Simulation summary

formula; space group; case; functional; result
HfNiRhGa; No. 216; -; r2SCAN; "modulus of rigidity 44.3 GPa; elastic modulus (E) 123 GPa; negative ratio of transverse to axial strain 0.39; crystal density 11.6 g/cm3; bulk modulus (K) 188 GPa; universal anisotropy index A^U 2.2"
TlBiS2; No. 166; Pb at the Tl position, in the growth that favours it most; r2SCAN+rVV10 with HSE06 band edges; "formation energy E_f of the defect with charge +1 for a Fermi level at the top of the valence band -0.40 eV; formation energy E_f of the defect with charge 0 for a Fermi level at the top of the valence band 0.43 eV"
YPaC2; No. 166; -; HSE06; atomic volume 16.5 Å3/atom
Mg2Sn3O8; No. 186; (10-10) surface plane; r2SCAN; E_surf 1.46 J/m²